Calculated properties

Within PET-MAD-S 1.6+D3(BJ) (machine-learned potential), ordered CdCl1.5Br0.5 in P3m1, trigonal is found to have a unit cell volume of 153.9 Å³ and a number of atoms in the cell of 6.
Within PET-MAD-S 1.6 (machine-learned potential), Li2MgZrSeS3 in Pm, monoclinic is found to have a conventional cell volume of 148.6 Å³ and a number of formula units Z of 1.
SnZrS4 in P-3m1 was studied in r2SCAN+D3(BJ), where its conventional cell volume (Z = 2) equals 273.6 Å³ and its volume per atom equals 22.80 Å³.
Within GGA-PBEsol, CdSbAs in P3m1, trigonal is found to have a unit-cell volume (3 atoms) of 72.12 Å³.
Within r²SCAN, Ta3W2Mo4 in P-3m1 is found to have a unit cell volume (9 atoms) of 146.9 Å³ and a volume per atom of 16.32 Å³.
Within GGA-PBEsol, Cs2PbSnCl6 in P4/m, tetragonal is found to have a unit cell volume of 336.6 Å³ and a number of formula units Z of 1.
Within r²SCAN, La5Ni2Cu5 in C2/m, monoclinic is found to have a cell volume (Z = 2) of 535.9 Å³ and a volume per atom of 22.33 Å³.
Within BEEF-vdW, LaLi5 in F-43m is found to have a cell volume V (24 atoms) of 543.3 Å³.
Within r2SCAN+rVV10, NaMgB13C in Ima2, orthorhombic is found to have a volume of the conventional unit cell of 500.5 Å³, a number of atoms in the cell of 64 and a volume per atom of 7.820 Å³.
Within rSCAN, B1 GeC is found to have a unit cell volume of 81.06 Å³ and a number of formula units Z of 4.
Within RPBE+D3, Mg3ZnO4 in P4/mmm is found to have a unit cell volume of 77.99 Å³ and a number of formula units Z of 1.
Within r²SCAN, BaIrS2 in Cmcm, orthorhombic is found to have a unit cell volume of 398.2 Å³ and a number of atoms in the cell of 16.
Within EAM (force field), CuWMoAl in F-43m, cubic is found to have a unit cell volume (Z = 4) of 251.6 Å³.
SrRu2BGe2 in P4/mmm was studied in GGA-PBEsol, where its conventional cell volume equals 97.10 Å³ and its number of formula units Z equals 1.
AcGe2 in I41/amd was studied in r²SCAN, where its unit cell volume equals 314.3 Å³ and its number of atoms in the cell equals 12.
Cs6TaO4 in C2221, orthorhombic was studied in r2SCAN+rVV10, where its unit-cell volume (44 atoms) equals 2014 Å³ and its volume per atom equals 45.77 Å³.